First-principles data

Crystal, Space group, Method, Remark, Result
potassium thallium cobalt chloride KTl₃Co₂Cl₈, P-3m1, r2SCAN+U+rVV10, -, total spin moment 0.00 μB per formula unit
ReAlSi, P4/nmm, r2SCAN+rVV10, -, magnetic moment per formula unit 0.00 μB
gallium vanadium fluoride GaVF₆, R-3, r2SCAN+U, -, total spin moment per formula unit 2.0 μB
silver bismuth niobium oxide AgBi₅Nb₄O₁₈, Cm, r²SCAN, -, net magnetisation per formula unit 0.00 Bohr magnetons
Ni₂AsS, P-6m2, GGA-PBEsol, -, magnetic moment 0.00 μB per formula unit
thallium uranium telluride Tl₂U₃Te₆, C2/m, r2SCAN+rVV10, -, total magnetic moment per formula unit 0.00 μB
Ca₃Mn₂Si₃O₁₂, I4₁/a, r2SCAN+U, -, total spin moment per formula unit 0.00 μB
niobium germanide Nb₃Ge, P1, r²SCAN, -, net magnetic moment 0.00 μB per formula unit
WFeSi, F-43m, r²SCAN, -, magnetic moment 0.00 μB/formula unit
ruthenium palladium phosphide RuPd₃P₅, P1, r2SCAN+rVV10, -, magnetic moment 0.00 μB per formula unit
manganese indium oxide MnInO₃, P6₃/mmc, r²SCAN, the magnetic order is undecided, net magnetic moment 0.00 μB/formula unit
Mn-Ag-Au compound Mn₂AgAu₉, P4/mmm, r²SCAN, -, total spin moment 0.00 μB/formula unit